Simulation summary

Task: estimate the PBEsol+DMFT result for tetragonal CoSb<sub>2</sub> (cobalt diantimonide) (I4/mcm).
Answer: electronic specific-heat coefficient γ 8.916 mJ/(mol K²)